Within MACE-MPA-0 (machine-learned potential), Sn2ZrTiO6 in P4/mmm is found to have a unit cell volume of 136.2 Å³ and a number of formula units Z of 1.